[BLYP] wittichenite (BiCu₃S₃): cell volume V = 632.0 Å³, number of formula units Z = 4
[LDA] trigonal MgZnBiI [P3m1, No. 156]: unit-cell volume (Z = 1) = 133.7 Å³
[BEEF-vdW] monoclinic AlGaS₂I₂ [Pc, No. 7]: conventional cell volume = 393.6 Å³, number of formula units Z = 2
[PET-OMAD-S (machine-learned potential)] orthorhombic MgCdTe₂ [Pmc2₁, No. 26]: volume of the conventional unit cell = 270.4 Å³, number of formula units Z = 2